DFT results

When CaMnO2 (R-3m) is calculated with PBEsol, harmonic, the PBEsol frequency of the most unstable phonon mode (negative, or 0 if no mode is unstable) is 0 cm⁻¹, the ω_max (PBEsol phonons) is 535 cm⁻¹, the average phonon frequency (PBEsol) is 264 cm⁻¹, the ratio of upper to lower edge frequency of the lowest phonon band gap (PBEsol, 1 if no gap) is 1, the PBEsol zero-point energy is 49.0 meV per atom and the PBEsol vibrational entropy S_vib at 298 K is 95.6 J/(mol K).